Calculated properties

r2SCAN with HSE06 band edges predicts that the point defect Mn_Cd in CdBeS2 in Pna2_1 (remark: further charges may be stable) has an unpaired electron count at charge 0 of 5. r2SCAN with HSE06 band edges gives the point defect N_O in BaSr2MgSi2O8 in P-3m1 (on the 6i (0.18, 0.82, 0.68) site) an unpaired electron count at charge +1 of 2, an unpaired electron count at charge 0 of 1 and an unpaired electron count at charge -1 of 0.00. r2SCAN+rVV10 with HSE06 band edges gives the point defect V_Zn in Mg2ZnTe3 in Cc an unpaired electron count at charge -1 of 1 and an unpaired electron count at charge -2 of 0.00. r2SCAN with HSE06 band edges gives the point defect V_H in Cs3B6H12Se4Br in P6_3mc (6c position, (x, y, z) = (0.43, 0.57, 0.8)) an unpaired electron count at charge +1 of 0.00, an unpaired electron count at charge 0 of 1 and an unpaired electron count at charge -1 of 0.00. r2SCAN with HSE06 band edges predicts that La on Ca's site in CaMg3SiN4 in I41/a (remark: further charges may be stable) has an unpaired electron count at charge +1 of 0.00 and an unpaired electron count at charge 0 of 1. r2SCAN+rVV10 with HSE06 band edges gives Cl on Se's site in 2H-WSe2 in P63/mmc an unpaired electron count at charge +1 of 0.00 and an unpaired electron count at charge 0 of 1. r2SCAN+rVV10 with HSE06 band edges predicts that the point defect Al_Si in GeSiSe3 in C2/m (remark: further charges may be stable) has an unpaired electron count at charge 0 of 1 and an unpaired electron count at charge -1 of 0.00. r2SCAN with HSE06 band edges gives the point defect Zr_Sc in zircon-type ScVO4 (remark: further charges may be stable) an unpaired electron count at charge +1 of 0.00 and an unpaired electron count at charge 0 of 1. r2SCAN+rVV10 with HSE06 band edges predicts that the point defect V_In in AgIn3P2Se2 in P-4m2 (Wyckoff 1d, x = 0, y = 0, z = 0.5) has an unpaired electron count at charge +1 of 0.00, an unpaired electron count at charge 0 of 1, an unpaired electron count at charge -1 of 0.00 and an unpaired electron count at charge -3 of 0.00. r2SCAN with HSE06 band edges gives the point defect Y_Sr in SrTeO4 in Pbcn an unpaired electron count at charge +1 of 0.00, an unpaired electron count at charge 0 of 1 and an unpaired electron count at charge -1 of 0.00. r2SCAN+rVV10 with HSE06 band edges predicts that the point defect F_Se in SrTeSe2 in Pm (2c position, (x, y, z) = (0.51, 0.25, 0.14)) has an unpaired electron count at charge +1 of 0.00, an unpaired electron count at charge 0 of 1 and an unpaired electron count at charge -1 of 0.00. r2SCAN with HSE06 band edges gives Mo on V's site in V2O3(SeO4)2 in C2/c an unpaired electron count at charge +1 of 0.00, an unpaired electron count at charge 0 of 1 and an unpaired electron count at charge -1 of 0.00.